Computed values

[r2SCAN+U shifted to the HSE06 gap] MnTi3V2(PO4)6 (R3): refractive index at long wavelengths = 1.91, electronic permittivity = 3.64, refractive index at 589 nm = 1.73, birefringence at long wavelengths = 0.145, birefringence at 589 nm = 0.467, onset of direct absorption at 1 per μm = 1.73 eV